First-principles data

## sodium thorium fluoride (Na2ThF6) (P321, No. 150)
r²SCAN results
isochoric heat capacity (50 K): 44.1 J/(mol K)
isochoric heat capacity (100 K): 106.2 J/(mol K)
isochoric heat capacity (200 K): 174.6 J/(mol K)
isochoric heat capacity (298 K): 198.9 J/(mol K)
isochoric heat capacity (600 K): 217.8 J/(mol K)
isochoric heat capacity (1000 K): 222.3 J/(mol K)

## potassium gadolinium palladium oxide (KGdPdO3) (C2/m, No. 12)
r²SCAN results
isochoric heat capacity (50 K): 28.8 J/(mol K)
isochoric heat capacity (100 K): 68.4 J/(mol K)
isochoric heat capacity (200 K): 109.2 J/(mol K)
isochoric heat capacity (298 K): 126.6 J/(mol K)
isochoric heat capacity (600 K): 142.8 J/(mol K)
isochoric heat capacity (1000 K): 147.0 J/(mol K)

## Rb2MgH4 (Pnma)
r²SCAN results
isochoric heat capacity (50 K): 46.9 J/(mol K)
isochoric heat capacity (100 K): 72.1 J/(mol K)
isochoric heat capacity (200 K): 99.4 J/(mol K)
isochoric heat capacity (298 K): 117.6 J/(mol K)
isochoric heat capacity (600 K): 148.4 J/(mol K)
isochoric heat capacity (1000 K): 163.1 J/(mol K)

## Zn2P2S7 (C2, No. 5)
r²SCAN results
isochoric heat capacity (50 K): 59 J/(mol K)
isochoric heat capacity (100 K): 126 J/(mol K)
isochoric heat capacity (200 K): 201 J/(mol K)
isochoric heat capacity (298 K): 233 J/(mol K)
isochoric heat capacity (600 K): 263 J/(mol K)
isochoric heat capacity (1000 K): 270 J/(mol K)